DFT results

Within r²SCAN, MgHgPb (space group No. 216) is found to have a unit cell volume of 339.0 Å³ and a number of atoms in the cell of 12.

CuPdO2 (space group No. 47) was studied in r²SCAN, where its unit cell volume equals 46.68 Å³ and its number of atoms in the cell equals 4.

Within r²SCAN, SrCa3Hf4O12 (space group No. 6) is found to have a unit cell volume of 258.8 Å³ and a number of formula units Z of 1.

Within HSE06, LaScZnIn (space group No. 131) is found to have a unit cell volume (8 atoms) of 204.0 Å³.

Within PBE, Cr2MoO9 (space group No. 65) is found to have a unit cell volume of 328.7 Å³, a number of formula units Z of 2 and a volume per atom of 13.70 Å³.

CdGa2O4 (space group No. 160) was studied in HSE06, where its unit cell volume (hexagonal axes, Z = 24) equals 1921 Å³.

Within PBEsol, KCsClI (space group P4/mmm) is found to have a unit cell volume of 180.8 Å³ and a number of formula units Z of 1.

Within r²SCAN, TiFeP (space group P-62m) is found to have a unit cell volume (Z = 3) of 108.3 Å³.

ordered Ta0.5Nb0.5Ge2 (space group No. 12) was studied in PBEsol, where its unit cell volume (12 atoms) equals 191.0 Å³.

Within r²SCAN, Zr7Co4ZnAs8 (space group No. 156) is found to have a unit cell volume of 370.4 Å³, a number of formula units Z of 1 and a volume per atom of 18.52 Å³.

Fe3Se4Br (space group No. 31) was studied in r2SCAN+rVV10, where its unit cell volume (16 atoms) equals 365.3 Å³.

Within MACE-MPA-0 (machine-learned potential), Ga5N2SbAs2 (space group No. 1) is found to have a unit cell volume of 191.5 Å³ and a number of formula units Z of 1.

BaMgAg (space group No. 129) was studied in optB86b-vdW, where its unit cell volume equals 183.5 Å³ and its number of formula units Z equals 2.

K2SiTe3 (space group No. 12) was studied in r²SCAN, where its unit cell volume equals 940.6 Å³ and its number of atoms in the cell equals 24.

Within r2SCAN+rVV10, SrSnGeSe3S (space group No. 40) is found to have a unit cell volume (Z = 4) of 751.2 Å³.

Within r²SCAN, MnAl3 (space group No. 59) is found to have a unit cell volume (Z = 2) of 114.8 Å³ and a volume per atom of 14.35 Å³.